Q: What does r²SCAN give for MgCd3Zn2S6 [P3m1] (-1% biaxial strain in the (11-20) plane)?
A: The calculated band gap is 1.92 eV.

Task: estimate the r2SCANh result for HfAu3NaTe4 [No. 215] (+2.4% isotropic strain within the (001) plane).
Answer: calculated band gap 1.18 eV